First-principles data

According to r2SCAN, Ni2IrPt2 in P63/mmc has a unit cell volume (10 atoms) of 135.5 Å³.
According to r2SCAN+rVV10, monoclinic BiScSe₃ in C2/m has a unit-cell volume of 550.8 Å³ and a number of atoms in the cell of 20.
At the r2SCAN+rVV10 level, monoclinic Hf₅O₂ in C2/c shows a unit cell volume (28 atoms) of 453.0 Å³ and a volume per atom of 16.18 Å³.
According to r2SCAN, orthorhombic Hf₂TiAlC₄ in Pmmm has a unit cell volume (8 atoms) of 91.20 Å³ and a volume per atom of 11.40 Å³.
According to PBEsol, HgZnSSe in P3m1 has a cell volume of 95.14 Å³ and a number of atoms in the cell of 4.
According to rVV10, trigonal Ti₂Sn₃S₄Se₆ in P3m1 has a volume of the unit cell (15 atoms) of 361.2 Å³.
According to r2SCAN, AgAuAl2Se4 in I-4 has a volume of the unit cell (Z = 2) of 390.6 Å³.
According to LAK, w-indium nitride has a unit cell volume (Z = 2) of 64.56 Å³.
According to PBEsol, orthorhombic LaWO₄ in Cmmm has a cell volume V (12 atoms) of 170.8 Å³.
According to r2SCAN+rVV10, monoclinic Rb₃LaY₂S₆ in C2/m has a unit cell volume (Z = 2) of 674.4 Å³.
According to r2SCAN+U, triclinic LiMn₂SnO₆ in P1 has a unit cell volume (10 atoms) of 102.9 Å³.
At the PET-OMAD-S (machine-learned potential) level, GaSe in P63/mmc shows a volume of the conventional unit cell of 82.21 Å³, a number of atoms in the cell of 4 and a volume per atom of 20.55 Å³.
At the r2SCAN+rVV10 level, RbSrBi6 in Fm-3m shows a unit cell volume (Z = 4) of 1027 Å³ and a volume per atom of 32.09 Å³.
At the PBEsol level, Rb2SeI6 in Fm-3m shows a volume of the unit cell (Z = 4) of 1425 Å³.
According to r2SCAN, RbKCl2F2 in Cmcm has a unit cell volume of 561.5 Å³ and a number of formula units Z of 4.
According to PET-OMat-S (machine-learned potential), monoclinic Sn₂GeSeTe₂ in P2₁/m has a cell volume of 358.2 Å³ and a number of atoms in the cell of 12.
At the r2SCAN level, Ba2Se3 in I41md shows a unit cell volume (20 atoms) of 650.8 Å³.
At the r2SCAN level, orthorhombic Cd₂FeHgTe₄ in Pmm2 shows a volume of the unit cell (8 atoms) of 267.4 Å³.
At the PBEsol level, orthorhombic MgY₃Ir₂RhZn₂ in Amm2 shows a cell volume V (18 atoms) of 339.6 Å³ and a volume per atom of 18.87 Å³.
According to HSE06, orthorhombic calcium heptafluorotantalate in Imma has a cell volume V (36 atoms) of 816.5 Å³.
At the PBEsol level, rhombohedral In₃GaAsBi₃ in R3m shows a volume of the conventional unit cell (hexagonal axes) of 812.2 Å³ and a number of atoms in the cell of 24.
At the PET-OMAD-S (machine-learned potential) level, BeZn4Te5 in Cm shows a volume of the conventional unit cell (20 atoms) of 536.7 Å³.
At the PET-MAD-S 1.6 (machine-learned potential) level, monoclinic Cu₈Li₃Zn₃ in C2/m shows a unit-cell volume of 337.0 Å³, a number of formula units Z of 2 and a volume per atom of 12.04 Å³.
According to rev-vdW-DF2, Ba2SmInSe5 in Cmc21 has a cell volume of 1081 Å³ and a number of formula units Z of 4.
According to PBEsol, rhombohedral NaLiNb₂O₆ in R3 has a unit cell volume (hexagonal axes) of 356.9 Å³ and a number of atoms in the cell of 30.
According to r2SCAN, tetragonal strontium orthosilicate in I4/mmm has a unit cell volume (14 atoms) of 168.0 Å³ and a volume per atom of 12.00 Å³.
At the r2SCAN level, orthorhombic Ti₂CrSn₄ in Pbcm shows a unit cell volume (Z = 8) of 1181 Å³.
According to MACE-MPA-0 (machine-learned potential), tetragonal Nb₃In in P4/mmm has a volume of the unit cell of 76.47 Å³ and a number of formula units Z of 1.
At the optB86b-vdW level, Sr2TiRuO6 in Fm-3m shows a unit-cell volume of 483.0 Å³ and a number of atoms in the cell of 40.
At the CHGNet 0.3.0 (machine-learned potential) level, cubic RuSi₂ in Fm3̄m shows a conventional cell volume of 189.0 Å³ and a number of formula units Z of 4.
At the r2SCAN+D3(BJ)-ATM+SOC level, triclinic C₁₄H₄Cl₆N₄ in P1̄ shows a unit-cell volume of 385.9 Å³ and a number of atoms in the cell of 28.
At the r2SCAN level, rock-salt ScN in Fm-3m shows a unit-cell volume (Z = 4) of 91.00 Å³.